Simulation summary

We ran r2SCAN+rVV10 with HSE06 band edges on Co2Si (001) on top of CaO (100) (remark: this method failed a lab check: a barrier's change between two metals on one substrate) and found that its n-type Schottky barrier is 2.31 eV and its p-type Schottky barrier is 3.00 eV. When SiBr4 (C2/c) (at 8 GPa) is calculated with HSE06+D3, the me* is 1.26 m_e.